| compound | symmetry | functional | conventional cell volume (Z = 2) [Å³] |
|---|---|---|---|
| orthorhombic Tm-Ni-Ru-Be compound TmNi₂RuBe₂ | Cmmm | DFT (LDA) | 143.5 |